| compound | space group | functional | remark | excess enthalpy over a mechanical mixture of P2/m SbTe₅ and P2/m SbSe₅ [meV atom⁻¹] |
|---|---|---|---|---|
| SbTeSe₄ | P2/m | LDA | doubtful: the cell and its end members may not have kept one structure | -31.60 |